When a Zn vacancy (V_{Zn}) in zinc palladium fluoride ZnPdF₆ (R-3) (under the most favorable growth conditions for the defect) is calculated with r²SCAN with HSE06 band edges, the E_f(q = -2, E_F = E_VBM) is 6.88 eV.

We ran r²SCAN+U on Tl2Mn2O7 (Fd-3m) (at 300 K) and found that its median mean free path of heat carriers is 16 nm, its median group velocity of heat-carrying phonons is 2.8 km/s and its median relaxation time of heat-carrying phonons is 6.9 ps.

When intermetallic RhCoNi₂Al₄ (Amm2) is calculated with PBEsol+DMFT, the largest screened d-shell local moment in the paramagnetic phase is 0.285 μB, the maximum instantaneous local moment of a d shell is 1.348 μB and the ratio of the quasiparticle effective mass to the band mass is 1.324.

When the cadmium mercury oxide CdHgO₂ (Pmma) (superlattice period 1 + 1) is calculated with LDA (remark: doubtful), the mean density of states in a window of roughly ±0.4 eV centred on E_F is 0.174 states/eV per atom.